Simulation summary

- Al$_{3}$N$_{2}$P (P3m1): r2SCAN meta-GGA cell volume 79.60 Å³, number of atoms in the cell 6, volume per atom 13.27 Å³
- Ca$_{2}$LuAgTe$_{4}$ (P2/m): DFT (PBEsol) unit cell volume 232.4 Å³, number of atoms in the cell 8, volume per atom 29.05 Å³